compound, space group, functional, total spin moment per formula unit [μB]
Ba2Ag2Te3, "R-3m, rhombohedral", r²SCAN, 0.00